VASP (PBE, half hole) predicts that Cl–Si–O–Si(O)–H dimers has a O 1s shift of -0.84 eV and a Si 2p shift of the left atom of 1.72 eV.

Quantum ESPRESSO (PBE, equivalent core) gives the H-Si-O-Si(O)-CH₃ dimer structure at an applied strain of +1% a O 1s shift of -0.50 eV and a Si 2p shift of the left atom of 1.23 eV.

VASP (PBE, half hole) predicts that the HO-Si-S-Si(O)(O)-OH dimer structure at a strain of +0.5% has a O 1s shift of -0.33 eV and a Si 2p shift of the right atom of 3.66 eV.